DFT results

We ran r²SCAN on CuPd6Zr (space group P4/mmm) and found that its elastic shear modulus is 54 GPa and its Young's modulus is 147 GPa.